r2SCAN meta-GGA predicts that Mg2NSnY (space group P4/mmm, No. 123) (remark: metallic, and in good metals electrons carry most of the heat) has a ratio of bulk to shear moduli (K/G) of 1.29, a compressional wave velocity of 6.11 km/s, a shear-wave speed cs of 3.77 km/s, a Debye sound velocity vD of 4.16 km/s, a θD of 469 K and an amorphous limit of the lattice thermal conductivity of 1.1 W/mK.
r²SCAN+rVV10 predicts that KGe2Se4 (space group Cm) has an energy above the hull (EAH) of 0.0 meV/atom, a cohesive energy of 3.46 eV/atom and a density of 4.14 g cm⁻³.
r²SCAN+rVV10 predicts that Sr4BiPI2 (space group P2/m) has a calculated Eg^dir of 1.12 eV and a calculated SOC-corrected band gap of 0.84 eV.
HSE06+D3 gives GaSeCl (space group P21/m) a calculated VBM–CBM gap of 3.25 eV.